Computed values

Mn3Fe2RuNi3Ga3 [Imm2] by r2SCAN+rVV10 → magnetic moment 1.03 μB/atom